Simulation summary

- HfVNi4 (Pmmn): HISS calculated E_gap 0.00 eV
- FeI2 (P-3m1), on the r2SCAN+U+rVV10 structure: HISS calculated E_gap 3.17 eV
- MoNbZr (I4mm): r2SCAN calculated E_gap 0.00 eV
- In4AuAg (Ama2): r²SCAN+SOC calculated E_gap 0.00 eV
- layered hexagonal MoMgN2: HSE06 calculated E_gap 1.26 eV
- stannite ZnCu2SiTe4: HSE06 calculated E_gap 1.12 eV; vs experiment: band gap = 1.47 eV (stannite, 300 K, direct)
- NpYTl2O6 (Fm-3m): HSE06 calculated E_gap 1.66 eV
- rhombohedral bismuth iron oxide: DSH calculated E_gap 4.01 eV